At the r²SCAN level, La₃WO₆(BO₃) in P6₃ shows an rms thermal displacement of La atoms parallel to c at 298 K of 0.078 Å, a La RMS displacement ⊥ c at 298 K of 0.076 Å, an rms thermal displacement of W atoms parallel to c at 298 K of 0.067 Å, a W RMS displacement ⊥ c at 298 K of 0.065 Å, an rms thermal displacement of B atoms parallel to c at 298 K of 0.083 Å and a B RMS displacement ⊥ c at 298 K of 0.080 Å.
According to r²SCAN, a (102)-oriented surface of LaZnSnO in P4/nmm (remark: on (102), N next to La, H to O) has a r2SCAN energy of NH₃ fragments coadsorbed on neighboring sites of -0.35 eV.
At the Boltzmann equation in r²SCAN+rVV10 level, Cs2NpO4 in I4/mmm shows a coherence fraction κ_C/(κ_P + κ_C) at room temperature from r2SCAN BTE calculations of 3.42 % and an average phonon linewidth-to-frequency ratio at room temperature from the Boltzmann transport equation with r2SCAN of 2.23 %.
According to r²SCAN, KGdPdO₃ in C2/m (temperature: 300 K) has a lattice contribution to the thermal conductivity of 3.5 W/(m K), a lattice thermal conductivity κ_pure of isotopically pure material of 3.6 W/(m K), a κ_L at 100 nm grain size of 2.5 W/(m K), a phonon thermal diffusivity of 1.5 mm²/s, a constant-volume heat capacity of 2.33 MJ/(m³ K) and an anharmonic linewidth/frequency (heat-capacity-weighted, %) of 4.7.